First-principles data

WSi7C8 [#156]
functional: PBEsol
density of states within about 0.4 eV of the Fermi energy: 0.119 states/eV per atom

Fd-3m Ti2C(110) on R-3m RbLuSe2(10-14)
functional: r²SCAN+rVV10
remark: this method failed a lab check: work of separation
work of interfacial separation: 1.19 J/m^2

amorphous La46Si35Ti19 oxide
functional: r²SCAN+rVV10
remark: a learned potential made the glass
vibrational specific heat (harmonic, T = 100 K): 0.198 J/(g K)
vibrational specific heat (harmonic, T = 150 K): 0.288 J/(g K)
vibrational specific heat (harmonic, T = 200 K): 0.356 J/(g K)
vibrational specific heat (harmonic, T = 250 K): 0.409 J/(g K)
vibrational specific heat (harmonic, T = 300 K): 0.449 J/(g K)
vibrational specific heat (harmonic, T = 400 K): 0.504 J/(g K)

Ba2LaSbO6 [#225]
functional: HSE06
lowest zone-centre optic mode frequency (negative when imaginary): -114.6 cm⁻¹

In2Se3 [Imm2]
functional: r²SCAN+rVV10
conduction-band effective mass along a: 0.13 m₀
electron m* (∥ c): 0.15 m₀
electron m* (∥ b): 0.16 m₀
experiment: In2Se3 (phase not stated): electron mass = 0.24 m_e

Ti2PtPd [P4/mmm]
functional: HSE06
density of states within about 0.2 eV of the Fermi energy: 0.810 states/eV per atom
Fermi-surface average of v_F: 4.690 10⁵ m/s

Y2ScInN4 [#25]
functional: r2SCAN
calculated minimum direct energy gap: 1.219 eV

Ti2Rh3Ge [#65]
functional: r2SCAN
position of the reflectivity dip: 670 nm
reflectance at the dip minimum: 50 %

(10-11)-oriented Sr3La5Al4Hf4O24 surface [#146]
functional: r2SCAN
remark: may be polar
E_surf: 1.19 J/m^2

orthorhombic Ba2In2O5, K_Ba defect
functional: r²SCAN with HSE06 band edges
remark: further charges may be stable
FWHM at room temperature of the luminescence from electron capture by a centre of charge 0: 0.51 eV

ScGa7N8 [#8]
functional: HSE06
calculated band gap: 3.38 eV

MgFeRhO4 [P4122]
functional: r²SCAN+U
shortest Fe–O distance: 1.90 Å
shortest Rh–O distance: 2.03 Å
shortest Mg–O distance: 2.06 Å

La2Rh5Cu5 [Pmmm]
functional: r2SCAN
mean net atomic charge of La from Bader analysis: 1.61 e
mean net atomic charge of Rh from Bader analysis: -0.56 e
mean net atomic charge of Cu from Bader analysis: -0.08 e

Cs3Rb4KCl8 [#166]
functional: r²SCAN+rVV10 shifted to the HSE06 gap
direct optical absorption onset E_onset at 1 μm⁻¹: 6.29 eV
calculated energy difference ΔE (absorption onset minus band gap): 0.03 eV
direct optical absorption onset E_onset at 10 μm⁻¹: 7.00 eV
589 nm absorption coefficient due to k-conserving transitions: 0.00 per μm
ideal solar cell efficiency for a 0.5 μm thick absorber with direct absorption only: 0.0 %

Cu3PSe2S2 [#31]
functional: r2SCAN
nonpolar reference energy per atom above the polar state: 221 meV atom⁻¹

CuGePSe [#160], under biaxial strain of +1.5% in the (10-10) plane, other dimensions fixed
functional: r²SCAN-L
density of states within about 0.2 eV of the Fermi energy: 0.164 states/eV per atom
Fermi-surface average of v_F: 3.632 10⁵ m/s

Fd-3m silicon(110) on a Pnma molybdenum trioxide (100) substrate
functional: r²SCAN+rVV10 with HSE06 band edges
valence band discontinuity ΔE_v (positive if higher in the film): 2.33 eV
conduction band discontinuity ΔE_c (positive if higher in the film): 0.238 eV

Mg3VO4 [P2/c], neutral Li interstitial, 32-atom cell, from the pure elements
functional: HSE06
remark: doubtful: it includes the strain energy of another functional's geometry
defect formation enthalpy ΔH_f: 6.08 eV

MgZn2O3 [#119], biaxial ε_∥ = -1.5%, (110) plane
functional: PBEsol
lowest zone-centre optic mode frequency (negative when imaginary): 116.8 cm⁻¹
mean κ_lat (T = 300 K): 31.04 W/mK
lattice thermal conductivity κ_⊥ (normal to c) at room temperature: 34.53 W/mK
average lattice thermal conductivity of the isotopically pure crystal at room temperature: 33.51 W/mK

SnSiGe4N8 [#6]
functional: PET-OMAD-S+D3(BJ) (machine-learned potential)
bulk modulus B: 143 GPa

columbite-type MgNb2O6, small hole polaron
functional: r2SCAN
E_trap: 0.61 eV
energy level above the valence band maximum: 1.81 eV
distortion energy E_dist: 1.20 eV
activation energy for hopping: 0.30 eV

Ta8Nb [#139]
functional: r2SCAN
lightness (L*): 69
CIELAB red-green coordinate a*: 12
CIELAB yellow-blue coordinate b*: -4
C*: 12

MnAmTeO6 [C2/c]
functional: r²SCAN+U
valence band effective density of states N_v at room temperature: 3.1e+20 cm⁻³
VB1–VB2 splitting in the spin channel of the VBM: 0.00 eV
energy offset to the valence-band maximum of the other spin channel: 2.34 eV

GeBr2F10 [#14]
functional: r²SCAN+rVV10
first moment of the normalized germanium partial phonon density of states: 300 cm⁻¹
first moment of the normalized bromine partial phonon density of states: 201 cm⁻¹
first moment of the normalized fluorine partial phonon density of states: 310 cm⁻¹

KYVBr6 [P-31c]
functional: r²SCAN+U+rVV10
principal EFG component V_zz at the V site: -0.157 ×10²¹ V/m²
electric field gradient asymmetry η at the vanadium nucleus: 0.00
absolute value of the nuclear quadrupole coupling constant of vanadium: 0.197 MHz
highest NQR transition frequency for V: 0.042 MHz
principal EFG component V_zz at the Br site: -11.7 ×10²¹ V/m²
electric field gradient asymmetry η at the bromine nucleus: 0.47

2H-MoS2, negative charge carriers (e⁻)
functional: HSE06+SOC
Seebeck coefficient α for a doping density of 1e+18/cm³ at room temperature: -633 uV/K
Seebeck coefficient α for a doping density of 1e+19/cm³ at room temperature: -435 uV/K
Seebeck coefficient α for a doping density of 1e+20/cm³ at room temperature: -241 uV/K
Seebeck coefficient α for a doping density of 1e+21/cm³ at room temperature: -81 uV/K

BaMgAsF [#129], La_Ba defect, growth conditions giving the lowest defect formation energy
functional: r²SCAN with HSE06 band edges
remark: further charges may be stable
defect formation energy ΔH_D,q (q = +1, E_F = E_V): -1.22 eV

Li4Cl3Br [#221], biaxial ε_∥ = +1.2%, (001) plane
functional: HSE06
remark: without LO-TO splitting
top zone-centre optical mode: 300 cm⁻¹

MnFe3Ga2 [#15]
functional: r2SCAN
N_3d(E_F) of Mn in states/(eV·Mn atom): 0.48
N_3d(E_F) of Fe in states/(eV·Fe atom): 0.42
N_4s(E_F) of Ga in states/(eV·Ga atom): 0.027
N_4p(E_F) of Ga in states/(eV·Ga atom): 0.17

La2O2(CN2) [#164]
functional: r2SCAN
principal EFG component V_zz at the O site: -0.45 ×10²¹ V/m²
electric field gradient asymmetry η at the oxygen nucleus: 0.00
absolute value of the nuclear quadrupole coupling constant of oxygen: 0.277 MHz
highest NQR transition frequency for O: 0.083 MHz
principal EFG component V_zz at the N site: 1.31 ×10²¹ V/m²
electric field gradient asymmetry η at the nitrogen nucleus: 0.00

double perovskite Sr2ScSbO6 [#14], Si_Sb defect, growth conditions giving the lowest defect formation energy
functional: r²SCAN with HSE06 band edges
remark: further charges may be stable
defect formation energy ΔH_D,q (q = 0, E_F = E_V): 2.55 eV
defect formation energy ΔH_D,q (q = -1, E_F = E_V): 3.96 eV

BaAgInSe3 [P21/m]
functional: r²SCAN+rVV10 shifted to the HSE06 gap
long-wavelength limit of the optical refractive index n_∞: 2.74
high-frequency relative permittivity: 7.51
589 nm refractive index: 3.11
zero-frequency electronic birefringence Δn(0): 0.085
birefringence Δn at 589 nm: 0.186
direct optical absorption onset E_onset at 1 μm⁻¹: 1.70 eV